DFT results

PBEsol run on Ca2 O6 Si1 Ti1 in P4/mmm, No. 123 finished: conventional cell volume = 103.0 Å³, number of formula units Z = 1, volume per atom = 10.30 Å³
vdW-DF2 run on Ni2 Sc2 Si1 in Immm, No. 71 finished: unit cell volume (Z = 2) = 163.7 Å³
r²SCAN run on Ti3ZnN in Cmcm finished: cell volume (Z = 4) = 270.2 Å³
r²SCANh run on Bi1 Ga2 P1 in I-42d, No. 122 finished: volume of the conventional unit cell (16 atoms) = 401.4 Å³
r²SCAN run on Ag1 In2 La1 in I4/mmm, No. 139 finished: unit cell volume (Z = 4) = 408.2 Å³
r²SCAN run on Cu1 Na5 Sb2 in R-3m, No. 166 finished: volume of the conventional unit cell (hexagonal axes, Z = 3) = 635.8 Å³
r²SCAN run on Ag1 Al4 Pt2 Ru1 in Pmmm, No. 47 finished: volume of the conventional unit cell = 115.1 Å³, number of formula units Z = 1
PBEsol run on Ga1 S3 Y4 in R-3m, No. 166 finished: unit cell volume (hexagonal axes, Z = 3) = 513.4 Å³, volume per atom = 21.39 Å³
RPBE run on K1 O6 Sc2 Ta1 in P4mm, No. 99 finished: conventional cell volume (10 atoms) = 136.7 Å³
optB86b-vdW run on K2Pt2Ge in P-3m1 finished: unit cell volume (5 atoms) = 162.7 Å³
r²SCAN run on La3 Pt2 Si3 in Cmcm, No. 63 finished: cell volume = 747.2 Å³, number of atoms in the cell = 32
r²SCAN run on thallium gallium selenide (TlGaSe2) in I4/mcm, No. 140 finished: cell volume V (Z = 4) = 426.8 Å³
r²SCAN run on Ti2CN in P63/mmc finished: conventional cell volume (8 atoms) = 80.38 Å³, volume per atom = 10.05 Å³
PBEsol run on Fe6Ni2AsP3 in Pm finished: cell volume V = 131.0 Å³, number of atoms in the cell = 12, volume per atom = 10.91 Å³
HSE06 run on Al1 Ga1 In2 Sb4 in Cm, No. 8 finished: volume of the conventional unit cell (16 atoms) = 511.3 Å³
SevenNet-l3i5 (machine-learned potential) run on gadolinium indate (GdInO3) in C2/m, No. 12 finished: volume of the unit cell = 299.0 Å³, number of atoms in the cell = 20
LDA run on Fe1 Ge2 Mn5 in Amm2, No. 38 finished: unit cell volume = 177.7 Å³, number of atoms in the cell = 16
r²SCAN run on Sr2Zn3Al4Ge in P-4m2 finished: volume of the conventional unit cell (Z = 1) = 207.2 Å³
rVV10 run on ilmenite-type SnTiO3 in R-3 finished: unit-cell volume (hexagonal axes) = 470.3 Å³, number of atoms in the cell = 30, volume per atom = 15.68 Å³
PBEsol run on C1 Cl2 N2 Sr2 in P-3m1, No. 164 finished: unit cell volume = 163.4 Å³, number of atoms in the cell = 7
r²SCAN run on Cu2S in Cmcm finished: volume of the conventional unit cell (12 atoms) = 194.4 Å³
r²SCAN+rVV10 run on Cl7 Cs4 Np1 in C2/m, No. 12 finished: unit-cell volume = 914.4 Å³, number of formula units Z = 2
PBEsol run on Al1 Ga1 La6 Tl4 in C2/m, No. 12 (remark: doubtful: it relaxed to a cell whose proportions differ from the given one's by over 8%) finished: unit cell volume = 692.3 Å³, number of atoms in the cell = 24, volume per atom = 28.85 Å³
PET-OMat-S (machine-learned potential) run on Nb2CSn MAX phase in P6_3/mmc, No. 194 finished: cell volume (8 atoms) = 128.7 Å³